First-principles data

Q: What does LDA give for intermetallic AuAl (No. 221)?
A: The volume of the conventional unit cell is 31.48 Å³, the number of atoms in the cell is 2 and the volume per atom is 15.74 Å³.